First-principles data

2H-tin disulfide [P-3m1, #164], temperature: 600, carriers: electrons, doping: 20; AMSET in r²SCAN with spin-orbit coupling; S (AMSET, ne = 10²⁰ cm⁻³, T = 600 K): -248 μV K⁻¹